{"compound": "FePd₅", "space_group": "P6̄2m", "method": "SevenNet-l3i5 (machine-learned potential)", "volume of the conventional unit cell [Å³]": 88.87, "number of formula units Z": 1, "volume per atom [Å³]": 14.81}
{"compound": "Ti2HgCd", "space_group": "Fm-3m", "method": "MACE-MPA-0 (machine-learned potential)", "volume of the conventional unit cell [Å³]": 303.8, "number of atoms in the cell": 16}
{"compound": "Rb₃TlY₂O₆", "space_group": "C2/m", "method": "r2SCAN", "volume of the conventional unit cell (Z = 2) [Å³]": 408.5, "volume per atom [Å³]": 17.02}
{"compound": "Ru₂NiAl₄", "space_group": "R3̄m", "method": "MACE-MPA-0 (machine-learned potential)", "volume of the conventional unit cell (hexagonal axes, Z = 3) [Å³]": 302.0, "volume per atom [Å³]": 14.38}